Calculated properties

A Va_N^{×} center (next to 2 Al and 2 Ga) in GaAl3N4 [P-4m2] (simulation box of 32 atoms) was studied in PBEsol (remark: doubtful), where its net spin moment of the cell equals 0.250 μB and its largest spin moment on one atom equals 0.011 μB.
Within rev-vdW-DF2, Sr3CaRh6Zn2 [R3m] is found to have a density of states within about 0.4 eV of the Fermi level of 0.898 states/eV per atom.
A Ti_Ta center in SrTaF7 [P21/m] was studied in r2SCAN with HSE06 band edges, where its zero phonon line (electron capture at charge 0) equals 5.70 eV, its relaxation energy (electron capture at charge 0) equals 2.33 eV, its mean phonon energy (electron capture at charge 0) equals 58 meV, its lower bound on the Huang Rhys factor (electron capture at charge 0) equals 40.3, its classical barrier to nonradiative capture (electron capture at charge 0) equals 1.22 eV and its emission peak if radiative (electron capture at charge 0) equals 3.37 eV.
Within r2SCAN+rVV10, Sr2MnTe3 [Pnma] is found to have a field gradient Vzz (Mn) of -0.67 ×10²¹ V/m², a field gradient's asymmetry (Mn) of 0.60, a quadrupole coupling size (Mn) of 5.36 MHz and a highest NQR line (Mn) of 1.51 MHz.
NbCu2 [I4/mmm] (in the NbPt2 lattice) was studied in PBEsol, where its lowest optical phonon at the zone centre (negative if imaginary) equals 131.4 cm⁻¹.
A Ga_In^{×} center (site 1 of 2) in In4GaTe3Se2 [C2/m] (simulation box of 30 atoms) was studied in MS-PBEl, where its density of states within about 0.4 eV of the Fermi level equals 0.423 states/eV per atom.
BaAg2SnSe2S2 [C2] was studied in r2SCAN+rVV10 and r2SCAN (remark: signs depend on the cell's orientation), where its piezoelectric stress coefficient (e14) equals 0.03 C/m², its piezoelectric stress coefficient (e16) equals -0.14 C/m², its piezoelectric stress coefficient (e21) equals -0.22 C/m², its piezoelectric stress coefficient (e22) equals 0.06 C/m², its piezoelectric stress coefficient (e23) equals 0.08 C/m² and its piezoelectric stress coefficient (e25) equals -0.02 C/m².
Within rVV10, Pb4Br4ICl3 [Cm] (remark: doubtful) is found to have a hole mass (harmonic mean over directions) of 1.804 m_e.
CdGeN2 [I-42d] was studied in r²SCAN (remark: signs depend on the cell's orientation), where its electrons' part of the Pockels coefficient (r41) equals -0.21 pm/V and its electrons' part of the Pockels coefficient (r63) equals -0.20 pm/V.
SrCaAs2 [P-62m] (calculated at 300 K) was studied in r2SCAN+rVV10, where its median free path (heat carriers) equals 42 nm, its median speed (heat carriers) equals 2.5 km/s and its median lifetime (heat carriers) equals 15 ps.
Mg2ZrNi [P4mm] was studied in r²SCAN, where its plasma frequency equals 4.75 eV, its rms Fermi velocity equals 5.02 ×10⁵ m/s, its resistivity times mean free path equals 11.8 ×10⁻¹⁶ Ω m², its lowest plasma frequency equals 4.11 eV, its highest plasma frequency equals 5.04 eV and its resistivity times mean free path along best axis equals 10.9 ×10⁻¹⁶ Ω m².
Within rVV10, a Va_S^{×} center (site 3 of 5) in Ti2Pt3S5Se5 [P3m1] (simulation box of 45 atoms) is found to have a density of states within about 0.4 eV of the Fermi level of 0.412 states/eV per atom.
O on P's site next to a vacancy of P in zinc-blende GaP [F-43m] was studied in HSE06 (remark: the host may rearrange around O_P–v_P(0); O_P–v_P(-1) can rearrange into a lower defect; the host may rearrange around O_P–v_P(-1); O_P–v_P can rearrange into a lower defect), where its transition level above valence band (0/-1) equals 1.40 eV and its transition level below conduction band (0/-1) equals 0.84 eV.
Within PBEsol, Mg2WMoN4 [P-6m2] is found to have a formation energy of -1.05 eV/atom.
Hg2SeS [I-42d] was studied in r2SCAN+SOC (remark: The undoped crystal's own electrons and holes change the coefficient by 10 μV/K or more up to 10¹⁹ per cm³ at 300 K, up to 10²⁰ at 600 K and up to 10²⁰ at 900 K, and the second set's often at heavier doping and lower temperature too. Those values, of which some even have their sign reversed, hang on the gap, and on giving electrons and holes the same relaxation time. r2SCAN can close a real gap. HSE06 gives these bands a gap of 0.01 eV), where its undoped Seebeck coefficient (300 K) equals -51 μV/K, its undoped Seebeck coefficient (600 K) equals -39 μV/K and its undoped Seebeck coefficient (900 K) equals -31 μV/K.
Within r²SCAN, Ba2Sr3GaAl5 [P-6m2] is found to have a bulk modulus of 33 GPa.
Ga(IO3)3 [P63] was studied in r²SCAN, where its rms displacement along one axis at 298 K (Ga) equals 0.089 Å, its rms displacement along one axis at 298 K (I) equals 0.093 Å and its rms displacement along one axis at 298 K (O) equals 0.117 Å.
ZrCu2 [P6/mmm] was studied in r²SCAN, where its quadrupole coupling size (Cu) equals 31.1 MHz and its highest NQR line (Cu) equals 15.6 MHz.
Within r²SCAN, La3FeBi [R3m] (biaxially strained by +1% in the (0001) plane) is found to have a lattice constant a of 7.502 Å, a lattice constant c of 9.157 Å, a density of 7.607 g/cm³, a mean distance to the nearest neighbour of 2.728 Å, a shortest distance from Bi to its first shell of neighbours of 3.720 Å and a longest distance from Bi to its first shell of neighbours of 3.766 Å.
Within r²SCAN, Be2InGa3Sn2As8 [P-4] is found to have a density of 5.27 g/cm³, an energy above competing phases of 8 meV/atom and a cohesive energy of 3.32 eV/atom.
Within r²SCAN, Y2PdGa10 [I4/mmm] is found to have a nearest neighbours (Ga–Ga) of 2.38 Å, a nearest neighbours (Pd–Ga) of 2.55 Å and a nearest neighbours (Y–Ga) of 3.17 Å.
Within r2SCAN+U, NaCr2ThO8 [I-4m2] is found to have a distance to the next valence band of its spin of 2.04 eV.
Within r2SCAN+U, Rb2NaNiF6 [I4/mmm] is found to have a log moment slope with log volume of 0.14 and a hydrostatic bulk modulus of 49.1 GPa.
Within SCAN+rVV10, a (100) slab of CaFeSn3 [I4mm] (9.4 Å thick film) (remark: doubtful: the cells may differ in a second way, such as a distortion that only some of them made, so their differences needn't come from the stated change) is found to have a magnetic moment of 0.39 μB/atom.